When Ni$_2$B [I4/mcm] is calculated with DFT-r2SCAN, the electric field gradient (EFG) V$_{zz}$ at nickel nuclei is 3.65 ×10²¹ V/m², the EFG asymmetry parameter η at the Ni site is 0.20, the magnitude of C$_Q$(Ni) is 14.3 MHz, the highest pure quadrupole resonance frequency of nickel is 7.20 MHz, the electric field gradient (EFG) V$_{zz}$ at boron nuclei is 0.80 ×10²¹ V/m² and the EFG asymmetry parameter η at the B site is 0.00.
We ran DFT-r2SCAN on Na$_3$Li$_3$ZnF$_8$ [R-3m] and found that its electric field gradient (EFG) V$_{zz}$ at sodium nuclei is -0.98 ×10²¹ V/m², its EFG asymmetry parameter η at the Na site is 0.43, its magnitude of C$_Q$(Na) is 2.45 MHz, its highest pure quadrupole resonance frequency of sodium is 1.26 MHz, its electric field gradient (EFG) V$_{zz}$ at lithium nuclei is -0.042 ×10²¹ V/m² and its EFG asymmetry parameter η at the Li site is 0.20.
When Mg$_4$IrPdGe$_2$ [P-6m2] is calculated with DFT-r2SCAN, the electric field gradient (EFG) V$_{zz}$ at palladium nuclei is 4.79 ×10²¹ V/m², the EFG asymmetry parameter η at the Pd site is 0.00, the magnitude of C$_Q$(Pd) is 76.4 MHz and the highest pure quadrupole resonance frequency of palladium is 22.9 MHz.
When BaZnAlGe$_2$ [I-4m2] is calculated with DFT-r2SCAN, the electric field gradient (EFG) V$_{zz}$ at germanium nuclei is 4.81 ×10²¹ V/m², the EFG asymmetry parameter η at the Ge site is 0.29, the magnitude of C$_Q$(Ge) is 22.8 MHz and the highest pure quadrupole resonance frequency of germanium is 3.78 MHz.